DFT results

- Cs2H2SiP4O14 [No. 2]: r²SCAN elastic constant (C24) -3.1 GPa, elastic constant (C25) -2.6 GPa, elastic constant (C26) -8.1 GPa, elastic constant (C34) -8.1 GPa, elastic constant (C35) -3.0 GPa, elastic constant (C36) 3.9 GPa
- NbPtSi [No. 62]: r²SCAN elastic constant (C44) 95.5 GPa, elastic constant (C55) 93.3 GPa, elastic constant (C66) 103 GPa
- B2 YMg: r²SCAN elastic constant (C11) 59.1 GPa, elastic constant (C12) 36.8 GPa, elastic constant (C44) 44.0 GPa; vs experiment: C11 53.3 GPa, C12 36.4 GPa, C44 39 GPa
- GdIn [No. 47]: r²SCAN elastic constant (C11) 70.2 GPa, elastic constant (C12) 51.4 GPa, elastic constant (C13) 47.1 GPa, elastic constant (C22) 66.7 GPa, elastic constant (C23) 51.8 GPa, elastic constant (C33) 89.1 GPa
- C8H24Cl2CuN4O8 [No. 2]: r²SCAN+rVV10 elastic constant (C44) 8.8 GPa, elastic constant (C55) 6.7 GPa, elastic constant (C66) 7.5 GPa, elastic constant (C14) 0.0 GPa, elastic constant (C15) 3.3 GPa, elastic constant (C16) 2.4 GPa
- Sc3MnCu2 [No. 123]: r²SCAN elastic constant (C11) 135 GPa, elastic constant (C12) 53.9 GPa, elastic constant (C13) 56.1 GPa, elastic constant (C33) 122 GPa, elastic constant (C44) 55.3 GPa, elastic constant (C66) 51.1 GPa
- TmPS [No. 62]: r²SCAN elastic constant (C11) 200 GPa, elastic constant (C12) 13.0 GPa, elastic constant (C13) 52.2 GPa, elastic constant (C22) 225 GPa, elastic constant (C23) 42.4 GPa, elastic constant (C33) 178 GPa
- SrFeSn(PO4)3 [No. 148]: r²SCAN+U elastic constant (C11) 93.7 GPa, elastic constant (C12) -6.6 GPa, elastic constant (C13) 48.5 GPa, elastic constant (C33) 191 GPa, elastic constant (C44) 58.1 GPa, elastic constant (C14) -6.8 GPa
- CaLa4Te5 [No. 139]: r²SCAN+rVV10 elastic constant (C11) 91.7 GPa, elastic constant (C12) 63.5 GPa, elastic constant (C13) 16.5 GPa, elastic constant (C33) 133 GPa, elastic constant (C44) 11.8 GPa, elastic constant (C66) 66.7 GPa
- W8Mo [I4/mmm]: r²SCAN elastic constant (C11) 548 GPa, elastic constant (C12) 197 GPa, elastic constant (C13) 198 GPa, elastic constant (C33) 547 GPa, elastic constant (C44) 146 GPa, elastic constant (C66) 147 GPa
- Ba2CuZn [No. 194]: r²SCAN+rVV10 elastic constant (C11) 29.7 GPa, elastic constant (C12) 22.2 GPa, elastic constant (C13) 6.7 GPa, elastic constant (C33) 14.9 GPa, elastic constant (C44) 3.9 GPa
- SrCu2GaF8 [No. 2]: r²SCAN elastic constant (C44) 21.0 GPa, elastic constant (C55) 21.9 GPa, elastic constant (C66) 34.6 GPa, elastic constant (C14) 4.8 GPa, elastic constant (C15) -9.7 GPa, elastic constant (C16) -9.4 GPa
- C20H30MnN16O4S2 [No. 2]: r²SCAN+rVV10 elastic constant (C44) 5.1 GPa, elastic constant (C55) 7.4 GPa, elastic constant (C66) 5.0 GPa, elastic constant (C14) -0.2 GPa, elastic constant (C15) 3.3 GPa, elastic constant (C16) 1.3 GPa
- Ti2PdAl3 [No. 194]: r²SCAN elastic constant (C11) 243 GPa, elastic constant (C12) 65.9 GPa, elastic constant (C13) 77.6 GPa, elastic constant (C33) 265 GPa, elastic constant (C44) 88.7 GPa
- Gd3Ru4Si12 [No. 64]: r²SCAN elastic constant (C11) 312 GPa, elastic constant (C12) 85.2 GPa, elastic constant (C13) 84.8 GPa, elastic constant (C22) 303 GPa, elastic constant (C23) 63.3 GPa, elastic constant (C33) 303 GPa
- BiGaO3 [No. 161]: r²SCAN elastic constant (C11) 247 GPa, elastic constant (C12) 126 GPa, elastic constant (C13) 40.3 GPa, elastic constant (C33) 183 GPa, elastic constant (C44) 35.9 GPa, elastic constant (C14) 36.7 GPa
- Cs3UCl6 [No. 14]: r²SCAN+U elastic constant (C46) -1.6 GPa
- La4RuSe2S [P2/m]: r²SCAN+rVV10 elastic constant (C46) 3.8 GPa
- Sr2In6Sn [No. 164]: r²SCAN elastic constant (C11) 60.8 GPa, elastic constant (C12) 33.4 GPa, elastic constant (C13) 28.8 GPa, elastic constant (C33) 66.9 GPa, elastic constant (C44) 16.0 GPa, elastic constant (C14) -4.1 GPa
- AgPd2AuO4 [P2/m]: r²SCAN elastic constant (C11) 229 GPa, elastic constant (C12) 108 GPa, elastic constant (C13) 134 GPa, elastic constant (C22) 239 GPa, elastic constant (C23) 108 GPa, elastic constant (C33) 201 GPa
- Rb3SmP2S8 [No. 4]: r²SCAN+rVV10 and r²SCAN elastic constant (C44) 7.0 GPa, elastic constant (C55) 14.5 GPa, elastic constant (C66) 11.8 GPa, elastic constant (C15) 1.5 GPa, elastic constant (C25) 0.4 GPa, elastic constant (C35) 4.2 GPa
- Rb2TcH9 [P-62m]: r²SCAN elastic constant (C11) 26.9 GPa, elastic constant (C12) 14.1 GPa, elastic constant (C13) 11.7 GPa, elastic constant (C33) 24.7 GPa, elastic constant (C44) 8.0 GPa
- Y2GeTe4 [No. 12]: r²SCAN+rVV10 elastic constant (C11) 65.8 GPa, elastic constant (C12) 24.8 GPa, elastic constant (C13) 23.8 GPa, elastic constant (C22) 73.6 GPa, elastic constant (C23) 23.1 GPa, elastic constant (C33) 63.5 GPa
- NdCuO2 [No. 166]: r²SCAN elastic constant (C11) 174 GPa, elastic constant (C12) 69.0 GPa, elastic constant (C13) 87.8 GPa, elastic constant (C33) 234 GPa, elastic constant (C44) 10.6 GPa, elastic constant (C14) -2.1 GPa
- TiNiCuIn [F-43m]: r²SCAN elastic constant (C11) 185 GPa, elastic constant (C12) 133 GPa, elastic constant (C44) 82.5 GPa
- Y3Mg3PdPtCu [No. 174]: r²SCAN elastic constant (C11) 102 GPa, elastic constant (C12) 53.8 GPa, elastic constant (C13) 68.0 GPa, elastic constant (C33) 98.0 GPa, elastic constant (C44) 33.0 GPa
- Y2Au3Zn6 [P-62m]: r²SCAN elastic constant (C11) 82.9 GPa, elastic constant (C12) 72.1 GPa, elastic constant (C13) 94.9 GPa, elastic constant (C33) 102 GPa, elastic constant (C44) 33.5 GPa
- Y2SeS [No. 160]: r²SCAN elastic constant (C11) 149 GPa, elastic constant (C12) 46.0 GPa, elastic constant (C13) 62.7 GPa, elastic constant (C33) 160 GPa, elastic constant (C44) 65.5 GPa, elastic constant (C14) -11.5 GPa
- C34H30N2NiO12 [P-1]: r²SCAN+rVV10 elastic constant (C44) 13.1 GPa, elastic constant (C55) 9.4 GPa, elastic constant (C66) 32.9 GPa, elastic constant (C14) -5.4 GPa, elastic constant (C15) 1.3 GPa, elastic constant (C16) -11.0 GPa
- BaMgZnGe2 [No. 119]: r²SCAN elastic constant (C11) 108 GPa, elastic constant (C12) 25.2 GPa, elastic constant (C13) 33.8 GPa, elastic constant (C33) 80.1 GPa, elastic constant (C44) 46.0 GPa, elastic constant (C66) 37.6 GPa
- V8CN2 [No. 12]: r²SCAN elastic constant (C44) 85.9 GPa, elastic constant (C55) 111 GPa, elastic constant (C66) 96.4 GPa, elastic constant (C15) -20.2 GPa, elastic constant (C25) 18.8 GPa, elastic constant (C35) -11.2 GPa
- Ba2In4GaAl3 [No. 115]: r²SCAN elastic constant (C11) 71.6 GPa, elastic constant (C12) 31.6 GPa, elastic constant (C13) 31.4 GPa, elastic constant (C33) 87.8 GPa, elastic constant (C66) 29.5 GPa